Computed values

1. cubic PtMgY4 [F-43m]: r2SCAN meta-GGA volume dependence of the magnetic moment, ∂ln m/∂ln V 10.9, bulk modulus under hydrostatic loading 55.4 GPa
2. hexagonal Zn6Hf2Mg [P6/mmm]: r2SCAN meta-GGA volume dependence of the magnetic moment, ∂ln m/∂ln V 2.25, bulk modulus under hydrostatic loading 101 GPa